LuCuO3 (space group Pnma) by DFT (r2SCAN) → percent expansion of the a axis for 1% volume expansion 0.59, percent change in lattice parameter b per 1% change in volume 0.03, per cent change in c-axis length for a unit-cell volume change of 1 per cent 0.38